DFT results

Formula; Symmetry; Case; Functional; Remark; Result
MgZn2Ga2; I4/mmm; -; r2SCAN; -; "lightness (L*) 83; CIE 1976 a* coordinate 5; b* (CIELAB color) -1; chroma in the CIE L*a*b* colour space 5"
ScHfZrN3; P3m1; spin-orbit: if heavy; the bands' velocities (r2SCAN, with PBEsol's spin-orbit correction); -; ħω_p (r2SCAN, incl. any SOC correction) 6.28 eV
BaCa6Mg6; Immm; -; r2SCAN; metallic, and in good metals electrons carry most of the heat; "K/μ 1.94; longitudinal elastic wave velocity (vl) 4.53 km/s; shear-wave speed cs 2.50 km/s; average speed of sound 2.79 km/s; Debye temperature TD 255 K; κph,min 0.50 W/m·K"
Mn3(PO4)2; P21/c; -; r2SCAN+U; -; "opposite-spin valence band edge below the VBM 0.28 eV; spin splitting between the conduction band edges 0.31 eV"
Sn3Si2Ge2C3; Cm; -; r2SCAN; -; "average distance from Si to the nearest atom 2.119 angstrom; average distance from Ge to the nearest atom 1.997 angstrom"
Fe3N2; Pnma; (001) surface plane, 16.5 Å film; HISS; doubtful: this k-mesh is coarse for a metal; vacuum work function 4.33 eV
stannite-type CZGeS; -; copper-on-zinc antisite (Cu_Zn), in the growth that favours it most; r2SCAN with HSE06 band edges; -; "defect formation energy ΔHD,q (q = 0, EF = EV) 0.73 eV; defect formation energy ΔHD,q (q = -1, EF = EV) 0.82 eV"
strontium titanium trioxide; P4mm; vacant titanium site (Va_Ti); r2SCAN with HSE06 band edges; "further charges may be stable; By its imaginary polar vibration the perfect crystal would distort at 0 K, and these numbers are for the undistorted form"; "ZPL (e⁻ capture at q = +1) 2.34 eV; relaxation energy for electron capture in charge state +1 1.13 eV; mean phonon energy of the q → q − 1 electron-capture transition with q = +1 95 meV; lower-bound estimate of the Huang–Rhys parameter S for electron trapping in charge state +1 12.0; classical NMP barrier (e⁻ capture, initial charge state +1) 0.32 eV; free-to-bound emission peak (radiative electron capture, initial q = +1) 1.21 eV"
Ti7NbN8; Fm-3m; -; phonons alone in r2SCAN, at 300 K; -; r2SCAN electron mean free path at 300 K 2.6 nm
C20H28N6O6S2; P-1; -; r2SCAN with spin–orbit coupling; -; SOC-corrected r2SCAN band gap 3.13 eV
SmAlGe; I41md; electrons; HSE06; -; "S at carrier concentration 1e+18 cm⁻³ and T = 300 K -2 uV/K; S at carrier concentration 1e+19 cm⁻³ and T = 300 K -7 uV/K; S at carrier concentration 1e+20 cm⁻³ and T = 300 K -38 uV/K; S at carrier concentration 1e+21 cm⁻³ and T = 300 K -55 uV/K"
La2Pt3CuGe4; P-4m2; -; r2SCAN; -; "absorptive part of the interband relative permittivity at 3 eV 9.4; absorptive part of the interband relative permittivity at 5 eV 7.8"
RbGeP; R3m; -; PBEsol; -; average electron effective mass 0.33 mₑ
RbSrAlF6; Imma; -; HSE06; -; calculated band-gap energy 8.92 eV
K3NaTh2O6; C2/c; -; r2SCAN shifted to the HSE06 gap; -; "n(589 nm, E ⊥ ab) 1.77; na(589 nm) 1.83; nb(589 nm) 1.83"
columbium; -; -; vdW-DF3-opt1; -; electronic density of states near the Fermi level (within about 0.4 eV) 1.413 states/eV per atom
AuCu3-type LuPt3; -; -; r2SCAN; -; "real dielectric function ε1(633 nm) 17; imaginary relative permittivity (2nk) at 633 nm 17"
titanium(II) selenide; Pnma; -; r2SCAN; -; "Bader volume averaged over Ti sites 11.2 Å3; Bader volume averaged over Se sites 23.9 Å3"
AuInS2; Pccm; -; r2SCAN+rVV10; -; "C11 28.8 GPa; C12 32.1 GPa; C13 9.0 GPa; C22 92.1 GPa; C23 15.9 GPa; C33 84.5 GPa"
Ce6PuCoSn2; Fm-3m; -; r2SCAN; -; DOS at EF with SOC 0.57 per eV per atom
NiGa; P6/mmm; (20-21) surface plane, no spin; r2SCAN; -; surface energy 1.71 J/m2
Ba2Pt3RhO12; R-3m; -; r2SCAN; -; "ρ × λ (worst axis) 46.7 ×10⁻¹⁶ Ω m²; degree of transport spin polarisation -100 %"
Li2ZrSe3; C2/m; -; r2SCAN; -; "electron effective mass along the b axis 0.43 mₑ; electron mass 6° off the [101] direction 0.49 mₑ; electron mass 6° off the [10−1] direction 1.5 mₑ"
BaAu2Ga2; I4/mmm; +2.25% uniaxial strain along [001]; PET-OMat-S (machine-learned potential); -; min. optical phonon freq. at Γ (imag. as negative) 51.01 cm^-1
Mn3FeCo4; P4/mmm; -; PBEsol; -; "a-axis resistivity at 300 K 11 μΩ·cm; electrical resistivity along the c axis at 300 K 13 μΩ·cm"
HgCdZnF6; P-31c; -; HSE06; -; calculated band-gap energy 4.06 eV
Ag3TaSe4; P-43m; -; r2SCANh; -; calculated band-gap energy 2.46 eV
Ti5WIn2; I4/mmm; -; rev-vdW-DF2; -; electronic density of states near the Fermi level (within about 0.2 eV) 1.160 states/eV per atom
FeNi2Te4; C2/m; +3% biaxial strain in the (001) plane, other dimensions held; PBEsol; -; min. optical phonon freq. at Γ (imag. as negative) 56.71 cm^-1
Cu2NiSi; P4/mmm; -; r2SCAN; -; ρ × λ (worst axis) 7.74 ×10⁻¹⁶ Ω m²
Rb2NbF4; Fmmm; -; WC; -; electronic density of states near the Fermi level (within about 0.4 eV) 0.743 states/eV per atom
Ba6Re2N6O; R-3; +0.8% biaxial strain in the (0001) plane; PBEsol; -; "a-axis length 8.115 angstrom; unit-cell parameter c 16.98 angstrom; density 6.669 g/cm³; mean nearest-neighbour (NN) spacing 2.225 angstrom; shortest center-to-vertex distance in the N coordination polyhedron 1.812 angstrom; largest N–ligand distance in the first coordination shell 1.812 angstrom"